compound	space group	case	method	density of states within about 0.4 eV of the Fermi energy [states/eV per atom]	ΔE vs. the undeformed cell [meV per atom]	⟨σ∥⟩ (tension positive) [GPa]
TiMo3S2Se6	P3m1	-3% biaxial strain in the (0001) plane	r2SCAN+D3(BJ)	0.154	27.05	-7.440